| compound | symmetry | method | result |
|---|---|---|---|
| As$_{4}$Fe$_{4}$P$_{3}$Sb | Cm | PET-OMat-S (machine-learned potential) | unit cell volume 356.7 Å³; number of atoms in the cell 24 |
| zinc-blende InSb | F-43m | r²SCAN+D3 | unit cell volume (Z = 4) 277.4 Å³ |
| AuBa$_{2}$In$_{7}$ | P4mm | r²SCAN | unit cell volume 290.1 Å³; number of atoms in the cell 10 |
| HgSe$_{2}$Zn | P3m1 | r²SCAN | unit cell volume 104.1 Å³; number of formula units Z 1; volume per atom 26.03 Å³ |